## Ca3AlO in Pm-3m, cubic
PBEsol results
unit-cell volume (5 atoms): 109.5 Å³

## FeB in P-6m2, hexagonal
LDA results
unit cell volume (2 atoms): 15.58 Å³

## Pb3BiV3O12 in Cc, monoclinic
revPBE results
unit-cell volume (76 atoms): 1397 Å³
volume per atom: 18.38 Å³

## HfZrN2 in Pmma, orthorhombic
PBE results
unit cell volume: 95.26 Å³
number of atoms in the cell: 8

## ScGaAl2O6 in R3, rhombohedral
LDA results
cell volume V (hexagonal axes, 30 atoms): 280.4 Å³

## Ba3WO5I2 in Imm2, orthorhombic
r²SCAN results
conventional cell volume (Z = 2): 543.6 Å³
volume per atom: 24.71 Å³

## Co2Ag3Al3 in P4/mmm, tetragonal
PET-OMat-S (machine-learned potential) results
conventional cell volume: 116.8 Å³
number of atoms in the cell: 8
volume per atom: 14.61 Å³

## NaSb5S8 in P-1
r2SCAN+rVV10 results
unit-cell volume: 714.3 Å³
number of formula units Z: 2

## RbBiF6 in P42/mcm, tetragonal
r²SCAN results
conventional cell volume: 308.6 Å³
number of atoms in the cell: 16

## Tl2Ge2Se5 in C2/c, monoclinic
r2SCAN+rVV10 results
unit cell volume (Z = 8): 2079 Å³

## Pt4Ni4Ge3Si5 in Pm, monoclinic
PET-OMat-S (machine-learned potential) results
unit-cell volume (16 atoms): 229.6 Å³
volume per atom: 14.35 Å³

## cristobalite-like GeSe2 in I-42d, tetragonal
r2SCAN+D4 results
volume of the unit cell: 327.5 Å³
number of formula units Z: 4

## HgCdSe2 in Cm, monoclinic
r2SCAN+rVV10 results
cell volume V (16 atoms): 459.4 Å³
volume per atom: 28.71 Å³

## CaPdAl in P4/nmm, tetragonal
PBEsol results
cell volume (6 atoms): 125.7 Å³
volume per atom: 20.95 Å³

## Y5C3P in P2/m, monoclinic
r²SCAN results
cell volume V: 349.2 Å³
number of formula units Z: 2

## W2Mo2P3Te2 in R3m, rhombohedral
r2SCAN+D4 results
unit-cell volume (hexagonal axes): 480.1 Å³
number of formula units Z: 3